DFT results

W-Ta-Al compound WTaAl₂ (No. 65) by r2SCAN -> min. optical phonon freq. at Γ (imag. as negative) 53.16 cm-1
In₂AlBAs₄ (No. 38), pressurized to 2 GPa by PET-OMAD-S (machine-learned potential) -> min. optical phonon freq. at Γ (imag. as negative) 37.64 cm-1
InAlS2 (Cm) by LDA -> min. optical phonon freq. at Γ (imag. as negative) 33.73 cm-1
Ag-Cu-Ni compound Ag₈CuNi (No. 65), +1.5% (001) biaxial strain by EAM (force field) -> min. optical phonon freq. at Γ (imag. as negative) 60.15 cm-1